Calculated properties

- silver bismuth disulfide (AgBiS2) (#166): revPBE conventional cell volume (hexagonal axes) 282.1 Å³, number of formula units Z 3
- Ca2PdCuP2 (P-6m2): r2SCAN meta-GGA unit-cell volume (Z = 1) 115.2 Å³
- Ag2Te3Se (#164): r2SCAN+rVV10 volume of the unit cell 151.0 Å³, number of formula units Z 1
- BaMgAg (#129): WC cell volume V (Z = 2) 181.0 Å³
- Cr2Pd3Pt5 (#6): r2SCAN meta-GGA (remark: not the ground state) unit cell volume (Z = 1) 149.3 Å³
- Ru2Co3Ni5Ag6 (#1): GGA-PBEsol unit cell volume (Z = 1) 210.8 Å³, volume per atom 13.17 Å³
- TiSi3C4 (#156): HSE06 hybrid DFT cell volume 83.76 Å³, number of formula units Z 1, volume per atom 10.47 Å³
- Sc2ZrTiIn2 (#164): GGA-PBEsol volume of the conventional unit cell (6 atoms) 126.0 Å³, volume per atom 21.01 Å³
- Sr3YSi8 (#155): SevenNet-0 (machine-learned potential) unit cell volume (hexagonal axes) 814.1 Å³, number of atoms in the cell 36
- K3BP2 (#15): r2SCAN meta-GGA volume of the conventional unit cell 730.1 Å³, number of atoms in the cell 24
- V2Ga (#139): r2SCAN meta-GGA unit cell volume (Z = 2) 82.33 Å³
- Na6TiCr2F18 (#150): PBE+U cell volume V 388.8 Å³, number of atoms in the cell 27
- VNO5 (#129): SevenNet-0+D3(BJ) (machine-learned potential) cell volume 151.3 Å³, number of atoms in the cell 14
- Cr2VS4 (#8): r2SCAN meta-GGA unit-cell volume 231.7 Å³, number of formula units Z 2
- Ca2ZnSn2 (C2/m): GGA-PBEsol unit cell volume 512.7 Å³, number of formula units Z 4
- Na5LiTe6 (#189): DFT-LDA volume of the conventional unit cell 350.9 Å³, number of formula units Z 1